DFT results

Within r2SCAN+rVV10, technetium(III) bromide [P6₃/mcm] is found to have a max. atomic-sphere spin moment ms of 1.46 Bohr magnetons and an altermagnetic stabilisation energy, min E_other − min EAM of -106 meV per magnetic atom.

SmMnSi [P4/nmm] was studied in r2SCAN meta-GGA, where its maximum atomic-sphere spin moment excluding 4f moments equals 3.69 Bohr magnetons.

ZrW₆Mo₅ [Immm] was studied in r2SCAN meta-GGA, where its electronic density of states at the Fermi level N(EF) equals 0.43 per eV per atom.

Within r2SCAN+rVV10 shifted to the HSE06 gap, Ag2PbRuCl8 [P-1] is found to have a long-wavelength refractive index of 2.81, an electronic part of the relative permittivity (εel) of 7.92, a n(589 nm) of 1.85, a long-wavelength birefringence of 0.741, a Δn at 589 nm of 0.615 and a threshold energy for direct absorption of 1 per micrometer of 0.90 eV.

Cd₅HgS₃Te₃ [Cm] ((001) in-plane biaxial strain of -0.8%) was studied in M06-SX, where its calculated VBM–CBM gap equals 1.13 eV.

Within r2SCAN+rVV10, P41212 Ti5Si4(001) on F-43m HoAuSn(100) is found to have a shortest interatomic distance across the interface of 2.50 Å and an interface dipole of -0.44 eV.

CaAgSb [P6₃mc] was studied in HSE06 hybrid DFT, where its electronic part of the relative permittivity (εel) equals 12.8, its refractive index equals 3.57, its double refraction equals 0.008, its below-bandgap Fresnel reflectance equals 0.317 and its electronic polarizability volume equals 14.0 Å³ per formula unit.

Ba₁₀Ni₅O₁₇ [C2/m] was studied in r2SCAN meta-GGA, where its V/N equals 16.1 Å³ per atom.

Within r2SCAN meta-GGA, TiV₄Ir₅ [Pmma] is found to have a Fermi-level DOS including spin-orbit effects of 0.53 per eV per atom and an atomization energy per atom with SOC of 6.14 eV per atom.

Within r2SCAN meta-GGA, NaBa₃TaO₆ [R3̄c] is found to have a Pugh's ductility index (B/G) of 2.14, a longitudinal sound velocity of 4.83 km/s, a sound velocity vT (shear mode) of 2.59 km/s, a mean acoustic wave velocity of 2.90 km/s, a TD of 338 K and a κL,min of 0.86 W/(m·K).

NaSb3O4Cl2 [Amm2] was studied in r2SCAN shifted to the HSE06 gap, where its refractive index along the a axis at 589 nm equals 2.35, its refractive index along the b axis at 589 nm equals 2.35 and its n (E ∥ c, λ = 589 nm) equals 2.20.

The Be_Al defect in aluminum(III) oxide [Pna2₁] (Wyck. 4a, frac. coords. 0.18 0.35 0.2, most defect-favoring growth limit) was studied in r2SCAN with HSE06 band edges (remark: further charges may be stable), where its formation energy ΔEf with the Fermi level at the center of the bandgap equals -0.14 eV.

La₄NS₃ [I4/mmm] was studied in r2SCAN meta-GGA, where its 3p-projected electron count per S site in the occupied bands equals 4.5 and its band center ε_3p − EF of occupied S states equals -4.64 eV.

Sc2CoPd [Fm-3m] was studied in r2SCAN meta-GGA, where its formation energy from the elements equals -0.59 eV per atom.

BaPtCuGa₅ [Imm2] was studied in r2SCAN meta-GGA, where its elastic constant C11 equals 109 GPa, its elastic constant C12 equals 63.1 GPa, its elastic constant C13 equals 38.8 GPa, its elastic constant C22 equals 143 GPa, its elastic constant C23 equals 36.9 GPa and its elastic constant C33 equals 110 GPa.

LuFe₂O₄ [Pm] was studied in r2SCAN+U and HSE06 (remark: signs depend on the cell's orientation), where its piezoelectric coefficient e31 equals -0.15 C m⁻², its piezoelectric coefficient e32 equals 0.07 C m⁻², its piezoelectric coefficient e33 equals -0.10 C m⁻² and its piezoelectric coefficient e35 equals -0.04 C m⁻².